Q: What does r2SCAN+rVV10 with HSE06 band edges give for a lithium-on-magnesium substitution in tetragonal MgCdSn2As4 (I-4, tetragonal) (in the growth that favours it most)?
A: The formation energy for E_F in the middle of the band gap is 0.55 eV.

Task: estimate the r2SCAN+rVV10 with HSE06 band edges result for a dysprosium antisite on the sodium site in monoclinic Na3DyCl6 (P21/c, monoclinic) (site 4e at 0.21 0.09 0.74, in the growth that favours it most).
Answer: formation energy at the VBM for charge state +2 -8.86 eV, formation energy at the VBM for charge state +1 -3.95 eV, formation energy at the VBM for charge state 0 1.49 eV, formation energy at the VBM for charge state -1 7.68 eV and formation energy at the VBM for charge state -2 14.60 eV

Task: estimate the MACE-MPA-0 (machine-learned potential) result for rhombohedral Ge3Si3C2 (R3m, rhombohedral).
Answer: E_form 0.40 eV per atom

Task: estimate the DFT (r2SCAN) result for tetragonal ScHfPd2 (P4/mmm, tetragonal).
Answer: width of the hyperbolic region 0.00 eV and avg. Im ε_inter for λ from 800 to 2500 nm 18

Q: What does DFT (r2SCAN) give for monoclinic lithium beryllium silicate (Li2BeSiO4) (Pc, monoclinic) (at 600 K)?
A: The phonon frequency at which cumulative κ_lat reaches 50% of the total is 119 cm⁻¹ and the phonon frequency at which cumulative κ_lat reaches 90% of the total is 256 cm⁻¹.

Task: estimate the DD-RSH-CAM result for a germanium antisite on the antimony site in rhombohedral GST124 (GeSb2Te4) (R3m, rhombohedral) (site 3a at 0 0 0.24).
Answer: ε(0/-1) − E_v 0.00 eV and E_c − ε(0/-1) 0.33 eV

Task: estimate the PBEsol+D3 result for orthorhombic C5H5BrClN (Pca21, orthorhombic) (at 0.5 GPa).
Answer: conduction-band effective mass 4.28 m_e

Q: What does DFT (r2SCAN) give for the (001) surface of Sc2NO (C2/c) (11.1 Å film)?
A: The γ_surf is 1.42 J/m^2.